{"compound": "Al₂BaTe₄", "space_group": "I422, No. 97", "method": "DFT-PBEsol", "entropy at 298.15 K [J/(mol K)]": 294.77}
{"compound": "ZnHgS₂", "space_group": "P3m1, No. 156", "method": "PET-OMAD-S (machine-learned potential)", "entropy at 298.15 K [J/(mol K)]": 148.16}
{"compound": "Ag₂BaS₂", "space_group": "P3̄m1, No. 164", "method": "PET-OMAD-S (machine-learned potential)", "entropy at 298.15 K [J/(mol K)]": 212.20}
{"compound": "ZrO2", "space_group": "P42/nmc", "system": "at 20 GPa", "method": "DFT-PBEsol", "entropy at 298.15 K [J/(mol K)]": 46.11, "expt.": "ZrO2 (baddeleyite, P21/c) at ambient pressure: standard entropy = 50.3 J/(mol K) (298 K)"}